formula	space group	system	method	dopant acceptor level above the valence-band top [eV]	defect's deepest level, from the nearer band edge [eV]
AlCaLi₃Se₂Te₂	Pnma	As(Se)	r²SCAN+rVV10, against HSE06's band edges	1.06	1.06